According to r2SCAN, B11 ZrAg has a volume of the conventional unit cell of 80.04 Å³ and a number of atoms in the cell of 4. According to PET-MAD-S 1.6 (machine-learned potential), Sn3Ge3Pb2 in R3m has a volume of the conventional unit cell (hexagonal axes, 24 atoms) of 774.5 Å³ and a volume per atom of 32.27 Å³. At the r2SCAN level, NaTlSe2 in I4_1/amd shows a volume of the conventional unit cell of 414.9 Å³ and a number of atoms in the cell of 16. At the r2SCAN level, Li5CuSi2 in P-4m2 shows a volume of the conventional unit cell of 107.2 Å³ and a number of atoms in the cell of 8. At the PET-OMat-S (machine-learned potential) level, L10 CuNi in P4/mmm shows a volume of the conventional unit cell (Z = 1) of 22.37 Å³ and a volume per atom of 11.19 Å³. According to r²SCAN+rVV10, CuGaI4 in P-42c has a volume of the conventional unit cell (Z = 2) of 417.2 Å³. At the PET-MAD-S 1.6 (machine-learned potential) level, Au2Zn3 in Fdd2 shows a volume of the conventional unit cell (Z = 8) of 624.4 Å³. At the MACE-MPA-0+D3(BJ) (machine-learned potential) level, BiSbSe3 in R3m shows a volume of the conventional unit cell (hexagonal axes, Z = 3) of 409.3 Å³. At the PBEsol level, HfAu4 in I4/m shows a volume of the conventional unit cell (Z = 2) of 173.9 Å³ and a volume per atom of 17.39 Å³. At the PET-OMat-S (machine-learned potential) level, In4Al2Sb3As3 in P-4m2 shows a volume of the conventional unit cell of 369.5 Å³, a number of formula units Z of 1 and a volume per atom of 30.79 Å³. At the PET-MAD-S 1.6 (machine-learned potential) level, Cs4PdPtH4 in Cmmm shows a volume of the conventional unit cell of 524.6 Å³ and a number of formula units Z of 2. According to PBEsol, MgMoN2 in P-6m2 has a volume of the conventional unit cell of 158.2 Å³ and a number of formula units Z of 4.